crystal, space group, theory, result
SnSi4C5, "R3m, No. 160", PBEsol, cell volume V (hexagonal axes) 341.8 Å³; number of formula units Z 3
In3AlGa2N6, "P1, No. 1", PBEsol, unit-cell volume (12 atoms) 157.5 Å³
WNiYNaO6, "P2_1, No. 4", r2SCAN+U, unit cell volume (20 atoms) 226.6 Å³
Bi2SrLiBr, "I4/mmm, No. 139", r2SCAN, cell volume V 587.8 Å³; number of atoms in the cell 20; volume per atom 29.39 Å³